Calculations on NdSr₃O₄ in #13 with r²SCAN+rVV10 yield a contrast of the reflectance between polarisations at 633 nm of 36 points, a mean ε2 of the transitions between bands from 800 to 2500 nm of 3.0, a mean absorption of a small sphere in water from 700 to 1350 nm of 47.1 μm² per μm³ and a mean absorption of a small sphere in water from 400 to 700 nm of 7.1 μm² per μm³.